Simulation summary

- GaIn2Te3 (space group I4/mmm): PBEsol volume of the unit cell (12 atoms) 330.3 Å³
- N8Pb5Zr12 (space group P-6m2): r²SCAN conventional cell volume 414.8 Å³, number of atoms in the cell 25
- CoFePt (space group P3m1): PBEsol volume of the conventional unit cell 37.74 Å³, number of formula units Z 1, volume per atom 12.58 Å³
- BiCaKO6Zr (space group F-43m): PBEsol cell volume (Z = 4) 563.2 Å³
- BaBiPd (space group P6_3/mmc): r2SCAN+rVV10 cell volume V 187.1 Å³, number of formula units Z 2
- S2SnSr (space group P4/mmm): SCAN conventional cell volume (4 atoms) 104.1 Å³
- calcium hafnate (CaHfO3) (space group Cmcm): r2SCAN+rVV10 volume of the conventional unit cell 246.2 Å³, number of atoms in the cell 20
- HfTaGaC (space group P-3m1): HSE06 cell volume 121.2 Å³, number of formula units Z 2, volume per atom 15.15 Å³
- K3LaTe6Y2 (space group C2/m): r2SCAN+rVV10 conventional cell volume (Z = 2) 866.6 Å³
- Ni4Sb3Te5 (space group R3): r²SCAN unit cell volume (hexagonal axes, Z = 3) 771.1 Å³, volume per atom 21.42 Å³
- RbLiPb2S3 (space group Cm): HSE06 unit cell volume (14 atoms) 467.3 Å³
- L21 AlFe2V: r²SCAN conventional cell volume (Z = 4) 181.1 Å³
- Sc3TlC (space group Pm-3m): PET-OMat-S (machine-learned potential) unit cell volume 94.56 Å³, number of formula units Z 1
- Cr2InO8Sc (space group P-3m1): SevenNet-l3i5 (machine-learned potential) unit-cell volume (12 atoms) 207.4 Å³
- GeMoPt2Si2 (space group Pmc2_1): PBEsol unit-cell volume 179.3 Å³, number of atoms in the cell 12, volume per atom 14.94 Å³
- In4P3Sb (space group Amm2): optPBE-vdW unit cell volume 467.2 Å³, number of formula units Z 2
- AgGaI4 (space group I-4): PBEsol volume of the conventional unit cell 460.8 Å³, number of formula units Z 2
- Ga3Ti4V (space group I4/mmm): r²SCAN cell volume V (16 atoms) 245.3 Å³
- calcium nitride hydride (Ca2NH) (space group P-3m1): PET-OMAD-S (machine-learned potential) unit cell volume (Z = 1) 62.85 Å³
- germanium carbide (GeC) (space group P-6m2): GFN1-xTB (tight binding) cell volume 22.67 Å³, number of formula units Z 1, volume per atom 11.34 Å³
- CoCuRh4O8 (space group F-43m): MACE-MPA-0 (machine-learned potential) conventional cell volume 638.0 Å³, number of formula units Z 4
- C4Cr2MoTa (space group P2/m): r²SCAN unit cell volume 79.47 Å³, number of atoms in the cell 8
- copper monoselenide (CuSe) (space group F-43m): SevenNet-0 (machine-learned potential) unit-cell volume (8 atoms) 166.8 Å³
- manganese molybdate (MnMoO4) (space group Cmmm): PET-OMat-S (machine-learned potential) (remark: doubtful: it relaxed to a cell whose proportions differ from the given one's by over 8%) unit cell volume 133.5 Å³, number of atoms in the cell 12
- RbRuBr6 (space group R-3m): r2SCAN+rVV10 unit cell volume (hexagonal axes, Z = 3) 739.7 Å³, volume per atom 30.82 Å³
- ordered LiSrAs0.75P0.25 (space group Pm): PET-OMAD-S (machine-learned potential) volume of the conventional unit cell (12 atoms) 265.5 Å³, volume per atom 22.12 Å³
- C16NiO48Ti7 (space group P-1): r²SCAN volume of the unit cell (72 atoms) 830.9 Å³
- Ti2Nb3CN4 (space group P-6m2): r²SCAN volume of the conventional unit cell 106.0 Å³, number of atoms in the cell 10
- InK2Na3O4 (space group Pnnm): r²SCAN unit cell volume 659.6 Å³, number of atoms in the cell 40
- Ni2Ru(CN)6 (space group P-31m): r²SCAN volume of the unit cell (Z = 1) 193.7 Å³, volume per atom 12.91 Å³
- rhombohedral antimony (space group R-3m): PET-OMAD-S (machine-learned potential) conventional cell volume (hexagonal axes) 178.6 Å³, number of atoms in the cell 6, volume per atom 29.77 Å³
- KNa4Cl5 (space group R-3m): HSE06 unit-cell volume (hexagonal axes) 728.3 Å³, number of formula units Z 3